orthorhombic K2AgSb in Cmcm by r2SCAN+SOC (remark: The undoped crystal's own electrons and holes change the coefficient by 10 μV/K or more up to 10¹⁸ per cm³ at 900 K, and the second set's often at heavier doping and lower temperature too. Those values hang on the gap, and on giving electrons and holes the same relaxation time. r2SCAN usually makes a gap too narrow. HSE06 gives these bands a gap of 1.67 eV) → S_undoped(900 K) -647 uV/K
hexagonal titanium diselenide in P63mc, at 1 GPa by r2SCAN+D3(BJ) → volumetric change -2.742 %
trigonal CrNiSb2 in P-3m1 by r2SCAN → net spin moment 0.00 μB/atom
GaGeAs in Pmn21 by r2SCAN+rVV10 → net spin moment 0.00 μB/atom
orthorhombic Ba3Zn3In8 in Immm by r2SCAN → E_f -0.38 eV per atom
YMg2Au2Zn2 in R-3m by r2SCAN → stiffness matrix element C11 150 GPa, stiffness matrix element C12 82.3 GPa, stiffness matrix element C13 53.5 GPa, stiffness matrix element C33 81.8 GPa, stiffness matrix element C44 26.7 GPa, stiffness matrix element C14 1.2 GPa
1L-W0.75Mo0.25Se2/1L-WS2 by r2SCAN+rVV10 → E_b 17.68 meV Å⁻², vertical distance between the layers 3.455 angstrom, dipole-induced potential step at the interface -0.025 eV
TiCu2Al3 in P4/mmm by PBEsol → E_f -0.29 eV per atom
tetragonal ScAu5Zn4 in P4/mmm by r2SCAN → DOS(E_F) (with SOC) 0.30 per eV per atom
orthorhombic Sn4As3Se in Cmmm by r2SCAN+rVV10 → tin 5s density of states at the Fermi energy per eV per tin atom 0.16, tin 5p density of states at the Fermi energy per eV per tin atom 0.19, arsenic 4s density of states at the Fermi energy per eV per arsenic atom 0.023, arsenic 4p density of states at the Fermi energy per eV per arsenic atom 0.35, selenium 4p density of states at the Fermi energy per eV per selenium atom 0.26
tetragonal BaMgP in P4/nmm by r2SCAN+rVV10 → shear modulus μ 17.6 GPa, modulus of elasticity 44.5 GPa, Poisson's ratio (μ) 0.26, density 3.46 g cm⁻³, bulk modulus of elasticity 30.3 GPa, A_U 1.7
CdCl2·H2O in Cmcm by r2SCAN+rVV10 shifted to the HSE06 gap → real part of the refractive index for E ∥ a at 589 nm 1.80, index of refraction along b at a wavelength of 589 nm 1.76, n_c(589 nm) 1.79